crystal & space group & case & theory & remark & result \\
\hline
non-crystalline ZnSnO$_{3}$ & - & magnesium at the zinc position, mean value for the sites sampled & hybrid DFT (HSE06) & this method missed its lab check; a learned potential made the glass; only 3 of 6 sites gave a value & +1 → 0 charge transition level above the valence band top, atoms fixed in the relaxed structure of charge state +1 2.05 eV; vertical CTL (+1 → 0) depth from the CBM 0.50 eV \\
Au$_{3}$CuBa$_{2}$Sb$_{4}$ & P$\bar{4}$m2, #115 & - & r2SCAN+rVV10 & - & average volume per atom 25.7 Å^3/atom \\
theta-Fe4Al13 & C2/m & - & DFT-LDA & - & average volume per atom 13.7 Å^3/atom \\
GaIn$_{6}$Mg$_{5}$ & Immm, #71 & - & DFT (r2SCAN) & - & unscreened free-carrier plasma energy ħω_p 7.69 eV; minimum unscreened plasma energy over polarizations 6.96 eV; energy of the lowest plasmon mode 11.65 eV; −ε$_{1}$/ε$_{2}$ at 633 nm 1.6; total solar absorptance of an opaque surface 14 %; visible transmittance T$_{vis}$ at a film thickness of 10 nm 13 % \\
Mo$_{2}$VSi$_{6}$ & C222, #21 & - & DFT (r2SCAN) & - & calculated band gap E$_{g}$ 0.00 eV \\
TiVGe4 & F222 & - & PET-OMAD-S (machine-learned potential) & - & lowest q = 0 optical phonon frequency ν$_{opt}$ (minus sign if imaginary) 103.0 cm-1 \\
ZrCu$_{2}$TeS$_{2}$ & C2/m, #12 & holes in the valence band & HSE06 with spin–orbit coupling & - & S at carrier concentration 1e+18 cm⁻³ and T = 600 K 494 μV K⁻¹; S at carrier concentration 1e+19 cm⁻³ and T = 600 K 301 μV K⁻¹; S at carrier concentration 1e+20 cm⁻³ and T = 600 K 112 μV K⁻¹ \\
ordered Hf$_{0.25}$Zr$_{0.75}$I$_{2}$ & R3m, #160 & - & r2SCAN+D3(BJ) & - & m$_{e}$* 0.53 mₑ \\
SnSr$_{2}$O$_{2}$SeS & Cm, #8 & - & DFT (PBEsol) & - & lowest q = 0 optical phonon frequency ν$_{opt}$ (minus sign if imaginary) 83.56 cm-1; one-third of the trace of the high-frequency dielectric tensor 5.652; static refractive index n(0) averaged over directions 2.377 \\
Ag$_{4}$P$_{3}$Se$_{4}$ & P$\bar{1}$, #2 & - & r2SCAN with spin–orbit coupling & - & valence-band spin-splitting energy 0.00 meV; valence-band spin-splitting strength α$_{v}$ 0.00 eV Å; conduction-band spin splitting 0.00 meV; spin-splitting coefficient α for conduction electrons 0.00 eV Å \\
Nb$_{6}$SrK$_{2}$Cl$_{18}$ & R$\bar{3}$, #148 & (10$\bar{1}$1) facet, outermost layer a half layer of Sr, subsurface Cl, from the bulk band edges & DFT (r2SCAN) & - & E$_{vac}$ − E$_{CBM}$ 3.96 eV \\
SrTlNaI$_{4}$ & Imma, #74 & - & r2SCAN+rVV10 & - & zz component of the Sr electric-field-gradient tensor in its principal axis system 4.31 ×10²¹ V/m²; η of the EFG at Sr 0.62; absolute value of eQV_zz/h at the strontium nucleus 31.8 MHz; highest zero-field quadrupole resonance frequency of the Sr nuclei 5.13 MHz \\